Computed values

Task: estimate the DFT-PBEsol result for NiAl7 (space group I4/mmm).
Answer: softest optical mode frequency at q = 0 (negative if unstable) 79.02 cm-1

Task: estimate the PBE+D3(BJ) result for zinc sulphide (space group P63/mmc, no. 194).
Answer: calculated lowest direct bandgap 1.790 eV
As measured, ZnS (sphalerite, F-43m) has a band gap of 3.6 eV (at Γ).

Task: estimate the DFT-PBEsol result for HfRh2In (space group Fm-3m, no. 225).
Answer: D_calc 12.66 g/cm³, average distance from each atom to its closest neighbor 2.771 Å, a-axis lattice constant 6.398 Å and mean distance between the rhodium site and the 8 closest atoms 2.771 Å

Task: estimate the DFT-r2SCAN result for CaB2C2 (space group I4/mcm) (no spin).
Answer: D_calc 2.68 g/cm³, E_coh per atom 6.36 eV/atom and density of states at the Fermi level 0.02 per eV per atom